Computed values

r2SCAN predicts that hexagonal Cs<sub>3</sub>AuO (cesium auride oxide) (space group P6<sub>3</sub>/mmc) has a ρ of 5.38 g cm⁻³, a formation energy ΔE<sub>cp</sub> relative to the most competing phases of -21 meV/atom and an atomization energy per atom of 2.51 eV/atom. r²SCAN+rVV10 gives rhombohedral molybdenum diboride a ρ of 7.16 g cm⁻³, a formation energy ΔE<sub>cp</sub> relative to the most competing phases of -56 meV/atom, an atomization energy per atom of 6.66 eV/atom and a total DOS at the Fermi energy of 0.30 per eV per atom. In experiments on MoB2 (R-3m), the density is 7.12 g/cm³ (rhomb). In experiments on MoB2 (phase not stated), the cohesive energy is 446.1 kcal/mol (derived from formation enthalpy at 298 K). r²SCAN+rVV10 gives non-crystalline Si-Al-O-N (cation ratio Si:Al = 67:33, N/(N+O) = 0.39) (remark: a learned potential made the glass) a mass density of 2.86 g cm⁻³. r2SCAN gives Fe6GaAl5 (space group Cmmm) a ρ of 5.84 g cm⁻³, a formation energy ΔE<sub>cp</sub> relative to the most competing phases of -4 meV/atom, an atomization energy per atom of 4.30 eV/atom and a total DOS at the Fermi energy of 0.22 per eV per atom. a learned potential predicts that non-crystalline silicon aluminum oxide (Al/(Si+Al) = 0.23) has a mass density of 2.300 g cm⁻³, a number density of atoms of 68.895 atoms/nm³ and an average coordination number of the cations of 4.020. PBEsol gives triclinic Ni<sub>7</sub>PdCu<sub>2</sub>Ag<sub>2</sub> (space group P1) a ρ of 9.954 g cm⁻³, a mean NN distance of 2.487 Å, a lattice parameter a of 4.448 Å, a cell parameter along the b axis of 5.770 Å, a unit cell dimension c of 6.278 Å and an average distance d<sub>avg</sub> from Pd to the 12 nearest atoms of 2.588 Å. r²SCAN+rVV10 gives non-crystalline SiLiAlO<sub>x</sub> (Si:Li:Al = 54:30:16) (remark: a learned potential made the glass) a mass density of 2.39 g cm⁻³. r²SCAN+rVV10 predicts that Cs2SbH (space group I4mm) has a ρ of 3.46 g cm⁻³, a formation energy ΔE<sub>cp</sub> relative to the most competing phases of 6 meV/atom and an atomization energy per atom of 2.13 eV/atom. r²SCAN+rVV10 predicts that cubic Cd<sub>4</sub>TeS<sub>3</sub> (space group P-43m) has a ρ of 5.13 g cm⁻³, a formation energy ΔE<sub>cp</sub> relative to the most competing phases of 33 meV/atom and an atomization energy per atom of 2.82 eV/atom. r²SCAN+rVV10 predicts that tetragonal Li<sub>3</sub>Zn (space group I4/mmm) has a ρ of 2.21 g cm⁻³, a formation energy ΔE<sub>cp</sub> relative to the most competing phases of 32 meV/atom, an atomization energy per atom of 1.70 eV/atom and a total DOS at the Fermi energy of 0.36 per eV per atom. r²SCAN+rVV10 predicts that amorphous Ta46Zr30Hf24 oxide (remark: a learned potential made the glass) has a mass density of 7.464 g cm⁻³, a Young's modulus of 124.755 GPa, an average coordination number of the cations of 6.180, an average bond length d<sub>avg</sub> of 2.062 Å and a formation energy E<sub>f</sub> of -3.358 eV/atom. r²SCAN+U+rVV10 predicts that orthorhombic CuBeF<sub>4</sub> (space group Pnma) has a ρ of 3.77 g cm⁻³ and a formation energy ΔE<sub>cp</sub> relative to the most competing phases of 33 meV/atom. r2SCAN predicts that orthorhombic SrZnO<sub>2</sub> (strontium zinc oxide) (space group Pnma) has a ρ of 5.59 g cm⁻³, a formation energy ΔE<sub>cp</sub> relative to the most competing phases of -13 meV/atom and an atomization energy per atom of 4.56 eV/atom. r2SCAN predicts that La2Zn2O5 (space group C2/c) has a ρ of 6.29 g cm⁻³, a formation energy ΔE<sub>cp</sub> relative to the most competing phases of 86 meV/atom and an atomization energy per atom of 5.47 eV/atom. r²SCAN+D4 predicts that NbO2Br (space group Pnma) has a ρ of 4.33 g cm⁻³ and a formation energy ΔE<sub>cp</sub> relative to the most competing phases of 21 meV/atom. r²SCAN+rVV10 gives non-crystalline PSe (atomic ratio P:Se = 10:90) (remark: a learned potential made the glass) a mass density of 4.033 g cm⁻³, a Young's modulus of 12.355 GPa, a mean coordination of 2.103, an average bond length d<sub>avg</sub> of 2.336 Å and a formation energy E<sub>f</sub> of 0.080 eV/atom.